Computed values

[GGA-PBEsol] MgTe [#36] (remark: doubtful): lattice constant b = 7.900 Å